Calculated properties

formula & space group & method & result \\
\hline
rhombohedral Y$_8$CTe$_3$Se$_3$ & R-3m, #166 & r2SCAN+rVV10 & E$_{hull}$ 78 meV atom⁻¹; cohesion energy 5.38 eV atom⁻¹; Fermi-level density of states 0.51 per eV per atom; Sommerfeld parameter γ from the bare DOS at E$_F$ 17.8 mJ/(mol K²); ρ$_{calc}$ 5.52 g/cm³; formation energy with SOC -1.509 eV atom⁻¹ \\
tetragonal La$_2$Ir$_3$GaGe$_4$ & P-4m2, #115 & DFT-r2SCAN & E$_{hull}$ 79 meV atom⁻¹; cohesion energy 5.52 eV atom⁻¹; Fermi-level density of states 0.57 per eV per atom; Sommerfeld parameter γ from the bare DOS at E$_F$ 13.4 mJ/(mol K²); ρ$_{calc}$ 10.54 g/cm³; formation energy with SOC -0.747 eV atom⁻¹ \\
hexagonal Ca$_2$Au$_6$Si$_3$ & P-62m, #189 & DFT-r2SCAN & E$_{hull}$ 0.0 meV atom⁻¹; cohesion energy 4.03 eV atom⁻¹; Fermi-level density of states 0.44 per eV per atom; Sommerfeld parameter γ from the bare DOS at E$_F$ 11.3 mJ/(mol K²); ρ$_{calc}$ 10.31 g/cm³; formation energy with SOC -0.535 eV atom⁻¹ \\
rhombohedral MgAl$_3$ & R-3m, #166 & r2SCAN, harmonic, at constant volume & r2SCAN harmonic phonon heat capacity at 298 K 91.2 J/(mol K) \\